Within r2SCAN meta-GGA, Rb6Hg3F14 (P3) is found to have a total m_s (with SOC) of 1.96 μB per formula unit.
Hf3V8In (R3m) was studied in r2SCAN meta-GGA, where its total m_s (with SOC) equals 1.03 μB per formula unit.
Within r²SCAN+rVV10, Rb4IrSbCl12 (P4/mmm) is found to have a total m_s (with SOC) of 0.01 μB per formula unit.
Ni12Sn3Si (P4/mmm) was studied in r2SCAN meta-GGA, where its total m_s (with SOC) equals 0.58 μB per formula unit.
Y5Bi3 (P6_3/mcm) was studied in r²SCAN+rVV10, where its total m_s (with SOC) equals 1.33 μB per formula unit.
Within r2SCAN meta-GGA, La5Au2In (I4/mcm) is found to have a total m_s (with SOC) of 1.20 μB per formula unit.
Within r2SCAN meta-GGA, Co3PtAl4 (P4/mmm) is found to have a total m_s (with SOC) of 0.14 μB per formula unit.